Calculated properties

Q: What does r2SCAN + spin-orbit coupling give for p-type carriers in Sn₅CaSe₆ [C2/m, No. 12] (remark: The undoped crystal's own electrons and holes change the coefficient by 10 μV/K or more up to 10¹⁹ per cm³ at 600 K and up to 10¹⁹ at 900 K, and the second set's often at heavier doping and lower temperature too. Those values hang on the gap, and on giving electrons and holes the same relaxation time. r2SCAN usually makes a gap too narrow. HSE06 gives these bands a gap of 0.35 eV)?
A: The max. power factor/τ (Seebeck magnitude ≥ 100 μV/K, T = 300 K) is 8.9 ×10¹⁰ W/(m K² s).

Q: What does r2SCAN + spin-orbit coupling give for p-type carriers in Al₃GaN₄ [Cm, No. 8]?
A: The max. power factor/τ (Seebeck magnitude ≥ 100 μV/K, T = 300 K) is 13 ×10¹⁰ W/(m K² s).